r2SCAN+rVV10 with HSE06 band edges gives a TiGa$_3$(001) contact to K$_2$Se$_3$(010) (remark: this method failed a lab check: a barrier's change between two metals on one substrate) an electron barrier height of 0.19 eV and a hole barrier height of 1.29 eV.
PET-MAD, on structures that it relaxed and DFT didn't gives a (1 1 0)-oriented surface of WRu$_3$Si$_2$ in #123 (remark: on (110), next to Ru) an energy barrier for H$_2$(ads) dissociation from a machine learning force field (MLFF), with structures optimised by the same model of 0.13 eV, a MLIP transition-state energy for H$_2$ dissociation on MLIP-relaxed structures of -0.32 eV and a dissociative adsorption energy of H$_2$ with fragments on neighboring sites, relaxed and evaluated with a machine-learned potential of -0.33 eV.
r2SCAN+rVV10 gives Cs2KBi2Cl9 in P321 an E$_{hull}$ of 28 meV per atom, a cohesive energy of the solid of 3.14 eV atom⁻¹, a volumetric mass density of 3.79 g/cm³ and a formation energy with SOC of -1.695 eV atom⁻¹.
r2SCAN predicts that Cu$_2$SiTe$_2$Se in #36 has a vibrational free energy F$_{vib}$ at T = 50 K of 28 meV per atom, a vibrational free energy F$_{vib}$ at T = 100 K of 23 meV per atom, a vibrational free energy F$_{vib}$ at T = 200 K of 0.0 meV per atom, a vibrational free energy F$_{vib}$ at T = 298 K of -33 meV per atom, a vibrational free energy F$_{vib}$ at T = 600 K of -179 meV per atom and a vibrational free energy F$_{vib}$ at T = 1000 K of -431 meV per atom.
r2SCAN predicts that Pd7Pt2 in P-31m has a second-order elastic constant C$_{11}$ of 300 GPa, a second-order elastic constant C$_{12}$ of 158 GPa, a second-order elastic constant C$_{13}$ of 147 GPa, a second-order elastic constant C$_{33}$ of 307 GPa, a second-order elastic constant C$_{44}$ of 51.8 GPa and a second-order elastic constant C$_{15}$ of 22.5 GPa.
r2SCAN gives LaCoNi in #74 a nearest-neighbour Co–Co distance of 2.43 Å, a closest Co–Ni contact distance of 2.62 Å and a closest La–Ni contact distance of 2.91 Å.
r2SCAN+rVV10 gives C$_5$H$_3$N$_3$OS in #15 a mean Bader charge on carbon atoms of 0.19 e, a mean Bader charge on hydrogen atoms of 0.12 e, a mean Bader charge on oxygen atoms of -1.21 e, a mean Bader charge on nitrogen atoms of -0.14 e and a mean Bader charge on sulfur atoms of 0.33 e.
r2SCAN+rVV10 predicts that a (1 1 1)-oriented surface of YRu$_2$CP in #63 has a surface energy σ of 2.20 J/m2.